DFT results

Within PBE+U, SrV7O12 [R-3] is found to have a unit cell volume (hexagonal axes, 60 atoms) of 660.0 Å³ and a volume per atom of 11.00 Å³.

Within r²SCAN-L, Pd3PtSn8 [Pm-3m] is found to have a unit cell volume of 279.4 Å³ and a number of atoms in the cell of 12.

LiAlSiO4 [I-4] was studied in r²SCAN, where its unit cell volume equals 161.1 Å³ and its number of formula units Z equals 2.

TiRh2In [Fm-3m] was studied in MACE-MPA-0 (machine-learned potential), where its unit cell volume (Z = 4) equals 255.9 Å³.

Within r²SCAN, InAl3As4 [I-42m] is found to have a unit cell volume (16 atoms) of 385.8 Å³.

Within rev-vdW-DF2, GeCl2 [Pnma] is found to have a unit cell volume (12 atoms) of 298.7 Å³.

MgTaCoZn [F-43m] was studied in r²SCAN, where its unit cell volume (16 atoms) equals 224.8 Å³ and its volume per atom equals 14.05 Å³.

Zr2Ge2PS [P4/nmm] was studied in r²SCAN, where its unit cell volume (12 atoms) equals 214.3 Å³.

Co2TeSeBr2 [Pmm2] was studied in r²SCAN+rVV10, where its unit cell volume equals 132.3 Å³ and its number of formula units Z equals 1.

Within PBEsol, K2PbSeTe [P21/m] is found to have a unit cell volume (10 atoms) of 400.9 Å³.

MnCoPtPd [Pmm2] was studied in PBE, where its unit cell volume (Z = 1) equals 55.82 Å³.

Within BEEF-vdW, SiSe2 [P-3m1] (remark: doubtful: it relaxed to a cell whose proportions differ from the given one's by over 8%) is found to have a unit cell volume (3 atoms) of 71.12 Å³.

Within PET-OMat-S (machine-learned potential), SrCaHfZrO6 [F-43m] is found to have a unit cell volume of 566.6 Å³ and a number of formula units Z of 4.

Within r²SCAN+SOC, Hg7Sn [Fm-3m] is found to have a unit cell volume of 795.9 Å³ and a number of formula units Z of 4.

Within LDA, NaBrF2 [P6_3/mmc] is found to have a unit cell volume of 133.7 Å³ and a number of formula units Z of 2.

Within PBEsol, Al4Pb [P-3m1] is found to have a unit cell volume (Z = 1) of 99.70 Å³ and a volume per atom of 19.94 Å³.

Within HISS, BeHg5Se4Te2 [P3m1] is found to have a unit cell volume of 345.8 Å³, a number of formula units Z of 1 and a volume per atom of 28.82 Å³.

Within PBE, Sn3GeHf2N8 [Pm] is found to have a unit cell volume of 230.0 Å³, a number of formula units Z of 1 and a volume per atom of 16.43 Å³.

Within r²SCAN+rVV10, CsScZr3N5 [R3m] is found to have a unit cell volume (hexagonal axes, 30 atoms) of 417.0 Å³.

InGa5Bi6 [P3m1] was studied in r²SCAN+rVV10, where its unit cell volume equals 391.3 Å³ and its number of formula units Z equals 1.

Within r²SCAN, Er2Zr3Sn4 [P6_3/mcm] is found to have a unit cell volume (18 atoms) of 428.8 Å³.

Si3GeO8 [Immm] was studied in SevenNet-l3i5 (machine-learned potential), where its unit cell volume equals 201.6 Å³, its number of formula units Z equals 2 and its volume per atom equals 8.399 Å³.

Within r²SCAN, AgZn5C3 [P6mm] is found to have a unit cell volume of 262.3 Å³, a number of atoms in the cell of 18 and a volume per atom of 14.57 Å³.

Mg3ZnO4 [Pm-3m] was studied in LDA, where its unit cell volume equals 73.68 Å³, its number of formula units Z equals 1 and its volume per atom equals 9.210 Å³.

Within PBEsol, MnTe2 [Pnnm] is found to have a unit cell volume of 127.2 Å³ and a number of atoms in the cell of 6.

Co3MoN4 [Pmn2_1] was studied in r²SCAN, where its unit cell volume (Z = 2) equals 158.2 Å³.

Within r²SCAN, alpha-Sr3(PO4)2 [R-3m] is found to have a unit cell volume (hexagonal axes, Z = 3) of 498.8 Å³.

Within r²SCAN+rVV10, La2CuZrO6 [P2_1/c] is found to have a unit cell volume (Z = 2) of 265.2 Å³.

Within PET-MAD-S 1.6 (machine-learned potential), La2Ag2Cu [C2/m] is found to have a unit cell volume of 493.4 Å³, a number of atoms in the cell of 20 and a volume per atom of 24.67 Å³.

Within PBEsol, LiSbF6 [Fm-3m] is found to have a unit cell volume (32 atoms) of 483.3 Å³.

ZrTi7N4 [Imm2] was studied in r²SCAN, where its unit cell volume equals 306.5 Å³ and its number of formula units Z equals 2.

Within r²SCAN, PbTi2SnO6 [P4/mmm] is found to have a unit cell volume of 121.0 Å³, a number of atoms in the cell of 10 and a volume per atom of 12.10 Å³.